DFT results

We ran r²SCAN on orthorhombic Mn$_3$PdPt$_4$ (Cmmm) and found that its electric field gradient V$_{zz}$ at Pd is -1.97 ×10²¹ V/m², its magnitude of C$_Q$(Pd) is 31.4 MHz and its highest ν$_{NQR}$(Pd) is 9.25 MHz.
When tetragonal MgCo$_8$ (I4/mmm) is calculated with r²SCAN, the spectral reflectance R(λ) at 450 nm is 58 %, the spectral reflectance R(λ) at 550 nm is 64 %, the spectral reflectance R(λ) at 633 nm is 65 % and the spectral reflectance R(λ) at 650 nm is 65 %.
We ran SevenNet-l3i5+D3(BJ) (machine-learned potential) on a 2D form of tetragonal YbOBr (P4/nmm) (3 monolayers) and found that its cleavage energy E$_{cl}$ is 0.3 J/m².
We ran PBEsol on monoclinic CsInS$_2$ (C2/c) (at the lattice parameters of CsGaS$_2$) and found that its calculated bandgap energy is 2.5 eV.
We ran r²SCAN on monoclinic NiCu$_4$Al$_5$ (C2/m) and found that its plasma frequency ω$_p$ is 6.55 eV, its √⟨v_F²⟩ is 9.73 ×10⁵ m/s, its ρ$_0$ × λ is 11.5 ×10⁻¹⁶ Ω m², its minimum unscreened plasma frequency is 5.58 eV, its largest intraband plasma frequency is 7.42 eV and its resistivity × MFP along the best axis is 9.41 ×10⁻¹⁶ Ω m².
When orthorhombic Hf$_3$Co (Imm2) is calculated with r²SCAN, the Hf 5d PDOS at E$_F$ (states/eV/Hf atom) is 0.78 and the Co 3d PDOS at E$_F$ (states/eV/Co atom) is 0.41.
We ran r2SCAN with HSE06 band edges on a rhodium monovacancy in cubic Pa$_3$Rh$_3$Sb$_4$ (I$\bar{4}$3d) (remark: further charges may be stable) and found that its (+1/0) charge transition level above the VBM is 0.56 eV, its donor ionization energy (+1/0) is 0.35 eV, its acceptor ionization energy (0/−1) is 0.62 eV and its (0/−1) charge transition level below the CBM is 0.29 eV.
When orthorhombic Sc$_5$Au$_2$ (Ibam) is calculated with r²SCAN, the (ρλ)_max (worst transport axis) is 107 ×10⁻¹⁶ Ω m² and the current spin polarization is 50 %.
When monoclinic GaBrCl (C2/m) is calculated with r2SCAN+rVV10 shifted to the HSE06 gap, the static refractive index n(0) is 1.93, the optical dielectric constant is 3.71, the refractive index at 589 nm is 1.99, the zero-frequency electronic birefringence Δn(0) is 0.186, the birefringence at 589 nm is 0.222 and the Abbe value is 20.
When the ScSi/Si (110) contact, with Ir segregated at the interface is calculated with r²SCAN, the interface energy per unit area is 0.39 J/m².
We ran r2SCAN with HSE06 band edges on a sodium monovacancy in monoclinic K$_3$NaTh$_2$O$_6$ (C2/c) (remark: further charges may be stable) and found that its acceptor ionization energy (0/−1) is 1.10 eV and its (0/−1) charge transition level below the CBM is 4.16 eV.
We ran HSE06 with spin–orbit coupling on InAs/CdSe on GaSb(110) (remark: this method failed a lab check: barrier for electrons) and found that its conduction band offset (second layer relative to the first layer) is 0.310 eV.
When tetragonal Sc$_4$AsS$_4$ (I4/m) is calculated with r²SCAN, the absorption cross section per particle volume (C$_{abs}$/V) for a small sphere immersed in water, 400 to 700 nm is 13 μm²/μm³ and the absorption cross section per particle volume (C$_{abs}$/V) for a small sphere immersed in water, 700 to 1350 nm is 9.1 μm²/μm³.
We ran HSEsol on L12 TiAl$_3$ (Pm$\bar{3}$m) and found that its cell volume per atom is 15 A^3/atom.
When orthorhombic ThReB$_4$ (Cmmm) is calculated with HSE06 with spin–orbit coupling, the undoped electrical conductivity over relaxation time along the a axis at room temperature is 260 ×10¹⁸ per Ω m s, the undoped electrical conductivity over relaxation time along the a axis at 600 K is 250 ×10¹⁸ per Ω m s, the undoped electrical conductivity over relaxation time along the a axis at 900 K is 250 ×10¹⁸ per Ω m s, the relaxation-time-normalized electrical conductivity of the undoped crystal parallel to the b axis at room temperature is 130 ×10¹⁸ per Ω m s, the relaxation-time-normalized electrical conductivity of the undoped crystal parallel to the b axis at 600 K is 130 ×10¹⁸ per Ω m s and the relaxation-time-normalized electrical conductivity of the undoped crystal parallel to the b axis at 900 K is 130 ×10¹⁸ per Ω m s.
We ran r2SCAN+rVV10 on monoclinic Ba$_8$AsN$_4$ (C2/m) and found that its d(log moment)/d(log volume) is -1.06 and its incompressibility K is 26.3 GPa.
We ran r²SCAN on tetragonal Ca$_2$Pt$_4$Ga$_3$Al (P$\bar{4}$m2) and found that its E$_{form}$ is -1.0 eV per atom.
We ran r2SCAN with HSE06 band edges on Zn on Sn's site in Ag2ZnSnS4 (I-42m) and found that its number of unpaired electrons in the 0 charge state is 0.00, its number of unpaired electrons in the -1 charge state is 1 and its number of unpaired electrons in the -2 charge state is 0.00.
When Hf3VRu8Ge4 (Pm-3m) (double counting: fixed, bands: r2scan, kelvin: 600) is calculated with r2SCAN+DMFT at 600 K with a fixed double counting, the magnetic-ion share of the DMFT DOS at the gap edge where that share is smaller (0 if gapless or if a wide band sets the gap) is 0.00 %.
We ran PBEsol on rhombohedral In$_2$BiSe (R$\bar{3}$m) and found that its cell volume per atom is 27 A^3/atom.
We ran r2SCAN+rVV10 on Rb2MnSe3 (Cmcm) and found that its Mn 3d PDOS at E$_F$ (states/eV/Mn atom) is 0.11 and its Se 4p PDOS at E$_F$ (states/eV/Se atom) is 0.14.
We ran r2SCAN+rVV10 on a Fm$\bar{3}$m ZrO$_2$ (110) (distorted by relaxation)/Fm$\bar{3}$m TiC (100) junction (remark: this method missed its lab check) and found that its bulk static ε$_{zz}$ of the film material (z along the film normal) is 37.8 and its optical dielectric constant of the film's bulk crystal along the film normal is 5.33.
We ran r²SCAN on orthorhombic BaLaPd$_2$In$_4$ (Amm2) and found that its cell volume per atom is 25 A^3/atom.
When the amorphous Ti$_{0.6}$Al$_{0.4}$O$_{1.8}$/1L-MoS$_2$ heterojunction is calculated with r2SCAN with hybrid band edges (remark: a learned potential made the glass; this method failed its lab check), the conduction band discontinuity (insulator relative to the semiconductor) is 0.74 eV and the valence band discontinuity (hole barrier) is 2.517 eV.
We ran SevenNet-0 (machine-learned potential) on the trigonal PbGeTeO$_6$ (11$\bar{2}$0) surface (P312) (10.2 Å thick) and found that its γ$_{surf}$ is 0.7 J/m².
When monoclinic C$_{16}$H$_{16}$NOP (P2$_1$) is calculated with r2SCAN+rVV10, the effective mass of electrons along the crystallographic b axis is 12 m0 and the effective electron mass at 2° to the a direction is 12 m0.
When hexagonal AlHf$_4$N$_2$S (P$\bar{6}$m2) is calculated with r²SCAN, the K$_0$ is 177 GPa.
When triclinic BaFe$_2$O$_3$(OH)$_2$·9H$_2$O (P$\bar{1}$) is calculated with r2SCAN+rVV10, the cell volume per atom is 9 A^3/atom.
When tetragonal Fe$_2$NiB$_2$ (P4/mbm) is calculated with r²SCAN, the spectral reflectance R(λ) at 450 nm is 53 %, the spectral reflectance R(λ) at 550 nm is 52 %, the spectral reflectance R(λ) at 633 nm is 53 % and the spectral reflectance R(λ) at 650 nm is 54 %.
When n-type conduction in hexagonal KSnSb (P6$_3$mc) is calculated with HSE06 with spin–orbit coupling, the Seebeck coefficient S at T = 600 K and doping concentration 1e+18 cm⁻³ is -576 μV K⁻¹, the Seebeck coefficient S at T = 600 K and doping concentration 1e+19 cm⁻³ is -386 μV K⁻¹, the Seebeck coefficient S at T = 600 K and doping concentration 1e+20 cm⁻³ is -198 μV K⁻¹ and the Seebeck coefficient S at T = 600 K and doping concentration 1e+21 cm⁻³ is -65 μV K⁻¹.
We ran r2SCAN with HSE06 band edges on tin substituting for gallium in wurtzite GaP and found that its (+1/0) charge transition level above the VBM is 1.93 eV, its donor ionization energy (+1/0) is 0.23 eV, its acceptor ionization energy (0/−1) is 2.00 eV and its (0/−1) charge transition level below the CBM is 0.17 eV. When GaP (F-43m) is measured, the defect level below the conduction band is 0.072 eV (for Sn, donor).
When orthorhombic Ba$_3$AlF$_9$ (Pnma) is calculated with r2SCAN shifted to the HSE06 gap, the refractive index along the a axis at 589 nm is 1.51, the refractive index n$_b$ at 589 nm is 1.50 and the refractive index along the c axis at 589 nm is 1.52.